Calculated properties

With r²SCAN, we obtain for Ca2Ni3IrGe4 (P-4m2) a states at the Fermi level per eV per atom of its element (Ca 3d) of 0.28, a states at the Fermi level per eV per atom of its element (Ni 3d) of 0.41, a states at the Fermi level per eV per atom of its element (Ir 5d) of 0.45, a states at the Fermi level per eV per atom of its element (Ge 4s) of 0.022 and a states at the Fermi level per eV per atom of its element (Ge 4p) of 0.31.

With r²SCAN, we obtain for MnFe4Al3 (P4/mmm) a states at the Fermi level per eV per atom of its element (Mn 3d) of 0.60, a states at the Fermi level per eV per atom of its element (Fe 3d) of 0.56 and a states at the Fermi level per eV per atom of its element (Al 3p) of 0.11.

With r²SCAN, we obtain for YRuRhB2 (I-4m2) a states at the Fermi level per eV per atom of its element (Y 4d) of 0.19, a states at the Fermi level per eV per atom of its element (Ru 4d) of 0.15, a states at the Fermi level per eV per atom of its element (Rh 4d) of 0.092 and a states at the Fermi level per eV per atom of its element (B 2p) of 0.089.

With r²SCAN, we obtain for CaMg3In2 (C2/m) a states at the Fermi level per eV per atom of its element (Ca 3d) of 0.43, a states at the Fermi level per eV per atom of its element (In 5s) of 0.067 and a states at the Fermi level per eV per atom of its element (In 5p) of 0.37.

Calculations on La2RuAg (Fm-3m) with r²SCAN yield a states at the Fermi level per eV per atom of its element (La 5d) of 0.61, a states at the Fermi level per eV per atom of its element (La 4f) of 0.093, a states at the Fermi level per eV per atom of its element (Ru 4d) of 0.69 and a states at the Fermi level per eV per atom of its element (Ag 4d) of 0.050.

With r²SCAN, we obtain for CoRhPd (Cmcm) a states at the Fermi level per eV per atom of its element (Co 3d) of 0.63, a states at the Fermi level per eV per atom of its element (Rh 4d) of 0.64 and a states at the Fermi level per eV per atom of its element (Pd 4d) of 0.51.

With r²SCAN, we obtain for NaAlGe (P4/nmm) a states at the Fermi level per eV per atom of its element (Al 3p) of 0.017, a states at the Fermi level per eV per atom of its element (Ge 4s) of 0.001 and a states at the Fermi level per eV per atom of its element (Ge 4p) of 0.21.

With r²SCAN, we obtain for UPdGe (Pnma) a states at the Fermi level per eV per atom of its element (U 6d) of 0.30, a states at the Fermi level per eV per atom of its element (U 5f) of 1.20, a states at the Fermi level per eV per atom of its element (Pd 4d) of 0.16, a states at the Fermi level per eV per atom of its element (Ge 4s) of 0.011 and a states at the Fermi level per eV per atom of its element (Ge 4p) of 0.18.

Calculations on Ca3NiSb3 (C2/m) with r2SCAN+rVV10 yield a states at the Fermi level per eV per atom of its element (Ca 3d) of 0.22, a states at the Fermi level per eV per atom of its element (Ni 3d) of 0.61, a states at the Fermi level per eV per atom of its element (Sb 5s) of 0.023 and a states at the Fermi level per eV per atom of its element (Sb 5p) of 0.39.

With r²SCAN, we obtain for MgPdAu2 (I-4m2) a states at the Fermi level per eV per atom of its element (Pd 4d) of 0.15 and a states at the Fermi level per eV per atom of its element (Au 5d) of 0.052.

With r²SCAN, we obtain for Ca4NiCu (C2/c) a states at the Fermi level per eV per atom of its element (Ca 3d) of 0.43, a states at the Fermi level per eV per atom of its element (Ni 3d) of 0.28 and a states at the Fermi level per eV per atom of its element (Cu 3d) of 0.037.

Calculations on La2Zn7In (P-4m2) with r²SCAN yield a states at the Fermi level per eV per atom of its element (La 5d) of 1.48, a states at the Fermi level per eV per atom of its element (La 4f) of 0.10, a states at the Fermi level per eV per atom of its element (Zn 3d) of 0.012, a states at the Fermi level per eV per atom of its element (In 5s) of 0.024 and a states at the Fermi level per eV per atom of its element (In 5p) of 0.43.

Calculations on Y2AgZn16 (R3m) with r²SCAN yield a states at the Fermi level per eV per atom of its element (Y 4d) of 0.88, a states at the Fermi level per eV per atom of its element (Ag 4d) of 0.034 and a states at the Fermi level per eV per atom of its element (Zn 3d) of 0.006.

With r²SCAN, we obtain for FePt9In2 (P4/mmm) a states at the Fermi level per eV per atom of its element (Fe 3d) of 0.22, a states at the Fermi level per eV per atom of its element (Pt 5d) of 0.72, a states at the Fermi level per eV per atom of its element (In 5s) of 0.10 and a states at the Fermi level per eV per atom of its element (In 5p) of 0.095.

Calculations on Ca2ScRhO6 (P21/c) with r²SCAN yield a states at the Fermi level per eV per atom of its element (Ca 3d) of 0.041, a states at the Fermi level per eV per atom of its element (Sc 3d) of 0.061, a states at the Fermi level per eV per atom of its element (Rh 4d) of 1.77 and a states at the Fermi level per eV per atom of its element (O 2p) of 0.25.

Calculations on AlB2-type YB2 (P6/mmm) with r²SCAN yield a states at the Fermi level per eV per atom of its element (Y 4d) of 0.54 and a states at the Fermi level per eV per atom of its element (B 2p) of 0.14.

With r²SCAN, we obtain for Sc6Ag5Bi (Immm) a states at the Fermi level per eV per atom of its element (Sc 3d) of 1.14, a states at the Fermi level per eV per atom of its element (Ag 4d) of 0.074, a states at the Fermi level per eV per atom of its element (Bi 6s) of 0.012 and a states at the Fermi level per eV per atom of its element (Bi 6p) of 0.16.

With r²SCAN, we obtain for Sc6Rh2Zn (Immm) a states at the Fermi level per eV per atom of its element (Sc 3d) of 1.11, a states at the Fermi level per eV per atom of its element (Rh 4d) of 0.23 and a states at the Fermi level per eV per atom of its element (Zn 3d) of 0.022.

With r²SCAN, we obtain for Rh2FeIn (P4/mmm) a states at the Fermi level per eV per atom of its element (Rh 4d) of 0.38, a states at the Fermi level per eV per atom of its element (Fe 3d) of 0.49, a states at the Fermi level per eV per atom of its element (In 5s) of 0.017 and a states at the Fermi level per eV per atom of its element (In 5p) of 0.082.

With r²SCAN, we obtain for Ta2Rh6B (Fm-3m) a states at the Fermi level per eV per atom of its element (Ta 5d) of 0.13, a states at the Fermi level per eV per atom of its element (Rh 4d) of 0.72 and a states at the Fermi level per eV per atom of its element (B 2p) of 0.057.

Calculations on Ti4W2C3S3 (C2/c) with r²SCAN yield a states at the Fermi level per eV per atom of its element (Ti 3d) of 0.61, a states at the Fermi level per eV per atom of its element (W 5d) of 0.53, a states at the Fermi level per eV per atom of its element (C 2p) of 0.056 and a states at the Fermi level per eV per atom of its element (S 3p) of 0.087.

With r²SCAN, we obtain for Sc2SnO (Pnma) a states at the Fermi level per eV per atom of its element (Sc 3d) of 0.65, a states at the Fermi level per eV per atom of its element (Sn 5s) of 0.015, a states at the Fermi level per eV per atom of its element (Sn 5p) of 0.18 and a states at the Fermi level per eV per atom of its element (O 2p) of 0.037.

Calculations on Ti6TaMo2 (C2/m) with r²SCAN yield a states at the Fermi level per eV per atom of its element (Ti 3d) of 1.17, a states at the Fermi level per eV per atom of its element (Ta 5d) of 0.77 and a states at the Fermi level per eV per atom of its element (Mo 4d) of 0.47.

With r²SCAN, we obtain for Ta5MnRu6 (Immm) a states at the Fermi level per eV per atom of its element (Ta 5d) of 0.77, a states at the Fermi level per eV per atom of its element (Mn 3d) of 0.15 and a states at the Fermi level per eV per atom of its element (Ru 4d) of 0.69.

With r²SCAN, we obtain for Cr3MnPt12 (P4/mmm) a states at the Fermi level per eV per atom of its element (Cr 3d) of 1.36, a states at the Fermi level per eV per atom of its element (Mn 3d) of 0.18 and a states at the Fermi level per eV per atom of its element (Pt 5d) of 0.98.

With r²SCAN, we obtain for CaIn2Sn6 (C2/m) a states at the Fermi level per eV per atom of its element (Ca 3d) of 0.30, a states at the Fermi level per eV per atom of its element (In 5s) of 0.11, a states at the Fermi level per eV per atom of its element (In 5p) of 0.27, a states at the Fermi level per eV per atom of its element (Sn 5s) of 0.061 and a states at the Fermi level per eV per atom of its element (Sn 5p) of 0.39.

With r²SCAN, we obtain for Nb6Ir7Al16 (Fm-3m) a states at the Fermi level per eV per atom of its element (Nb 4d) of 0.88, a states at the Fermi level per eV per atom of its element (Ir 5d) of 0.29 and a states at the Fermi level per eV per atom of its element (Al 3p) of 0.19.

With r2SCAN+U, we obtain for paramontroseite vanadium(IV) oxide (Pnma) a states at the Fermi level per eV per atom of its element (V 3d) of 0.15 and a states at the Fermi level per eV per atom of its element (O 2p) of 0.030.

Calculations on LaRu2P2 (I4/mmm) with r²SCAN yield a states at the Fermi level per eV per atom of its element (La 5d) of 0.82, a states at the Fermi level per eV per atom of its element (La 4f) of 0.13, a states at the Fermi level per eV per atom of its element (Ru 4d) of 0.48 and a states at the Fermi level per eV per atom of its element (P 3p) of 0.23.

Calculations on Ti3Ir2Cu (Cmmm) with r²SCAN yield a states at the Fermi level per eV per atom of its element (Ti 3d) of 0.70, a states at the Fermi level per eV per atom of its element (Ir 5d) of 0.26 and a states at the Fermi level per eV per atom of its element (Cu 3d) of 0.049.

Calculations on La3Rh3Si2 (Pnma) with r²SCAN yield a states at the Fermi level per eV per atom of its element (La 5d) of 0.69, a states at the Fermi level per eV per atom of its element (La 4f) of 0.072, a states at the Fermi level per eV per atom of its element (Rh 4d) of 0.32 and a states at the Fermi level per eV per atom of its element (Si 3p) of 0.32.

With r²SCAN, we obtain for RhTi6N4 (Cmcm) a states at the Fermi level per eV per atom of its element (Rh 4d) of 0.42, a states at the Fermi level per eV per atom of its element (Ti 3d) of 0.74 and a states at the Fermi level per eV per atom of its element (N 2p) of 0.080.